DFT results

[r2SCAN] Ti5VC3 (#65): average Bader volume of Ti = 11.5 Å³, average Bader volume of V = 13.5 Å³, average Bader volume of C = 14.5 Å³
[r2SCAN] SrCuSi (P-6m2): average Bader volume of Sr = 19.7 Å³, average Bader volume of Cu = 21.1 Å³, average Bader volume of Si = 26.9 Å³
[r2SCAN] NbV2As3 (#26): average Bader volume of Nb = 14.5 Å³, average Bader volume of V = 11.0 Å³, average Bader volume of As = 20.7 Å³
[r2SCAN] TaNb4Sb4 (#87): average Bader volume of Ta = 18.0 Å³, average Bader volume of Nb = 16.5 Å³, average Bader volume of Sb = 27.0 Å³
[r2SCAN] MgPd5S (#123): average Bader volume of Mg = 5.4 Å³, average Bader volume of Pd = 17.5 Å³, average Bader volume of S = 13.7 Å³
[r2SCAN+U] K3Ce(PO4)2 (P21/m): average Bader volume of K = 18.2 Å³, average Bader volume of Ce = 17.4 Å³, average Bader volume of P = 2.8 Å³, average Bader volume of O = 15.7 Å³
[r2SCAN] Ti8NiRh3 (#123): average Bader volume of Ni = 18.0 Å³, average Bader volume of Rh = 21.0 Å³
[r2SCAN] Ti2NiPd9 (#123): average Bader volume of Ti = 9.5 Å³, average Bader volume of Ni = 11.7 Å³, average Bader volume of Pd = 16.1 Å³